Q: What does r2SCAN+U+rVV10 give for tetragonal Cs2MoI2Cl4 [#139]?
A: The quadrupole coupling size (Mo) is 6.37 MHz, the highest NQR line (Mo) is 1.91 MHz, the field gradient Vzz (I) is 43.8 ×10²¹ V/m², the field gradient's asymmetry (I) is 0.00, the quadrupole coupling size (I) is 729 MHz and the highest NQR line (I) is 219 MHz.

Task: estimate the r2SCAN meta-GGA result for tetragonal KAc2CuO5 [#127].
Answer: quadrupole coupling size (Cu) 45.3 MHz, highest NQR line (Cu) 22.8 MHz, field gradient Vzz (Ac) 27.3 ×10²¹ V/m² and field gradient's asymmetry (Ac) 0.33

Task: estimate the r2SCAN meta-GGA result for monoclinic Sr2CaBiO6 [#12].
Answer: quadrupole coupling size (Ca) 1.23 MHz, highest NQR line (Ca) 0.249 MHz, field gradient Vzz (Bi) 8.24 ×10²¹ V/m², field gradient's asymmetry (Bi) 0.58, quadrupole coupling size (Bi) 84.1 MHz and highest NQR line (Bi) 13.6 MHz

Task: estimate the r2SCAN+rVV10 result for C16H12Cl2OS [P21].
Answer: quadrupole coupling size (S) 35.5 MHz and highest NQR line (S) 19.8 MHz

Task: estimate the r2SCAN meta-GGA result for triclinic ZnTaO3 [#2].
Answer: quadrupole coupling size (Ta) 2655 MHz and highest NQR line (Ta) 568 MHz

Task: estimate the r2SCAN meta-GGA result for olivine lithium magnesium phosphate.
Answer: quadrupole coupling size (Mg) 5.50 MHz, highest NQR line (Mg) 1.64 MHz, field gradient Vzz (P) -1.45 ×10²¹ V/m² and field gradient's asymmetry (P) 0.52

Q: What does r2SCAN+rVV10 give for MnSbSe4 [C2/m]?
A: The quadrupole coupling size (Sb) is 25.0 MHz and the highest NQR line (Sb) is 7.50 MHz.

Q: What does r2SCAN meta-GGA give for HfAuAl [P-62m]?
A: The quadrupole coupling size (Al) is 2.89 MHz and the highest NQR line (Al) is 0.859 MHz.

Task: estimate the r2SCAN+rVV10 result for RbLuCdTe3 [Cmcm].
Answer: quadrupole coupling size (Lu) 883 MHz, highest NQR line (Lu) 189 MHz, field gradient Vzz (Cd) -4.77 ×10²¹ V/m² and field gradient's asymmetry (Cd) 0.62

Q: What does r2SCAN meta-GGA give for Sc2(SO4)3 [R-3c]?
A: The quadrupole coupling size (S) is 1.49 MHz and the highest NQR line (S) is 0.748 MHz.

Q: What does r2SCAN meta-GGA give for rhombohedral Pd3CuSb8 [#148]?
A: The quadrupole coupling size (Cu) is 5.25 MHz and the highest NQR line (Cu) is 2.62 MHz.

Task: estimate the r2SCAN+rVV10 result for Cs2LiNbS4 [P-1].
Answer: quadrupole coupling size (Nb) 19.5 MHz and highest NQR line (Nb) 3.16 MHz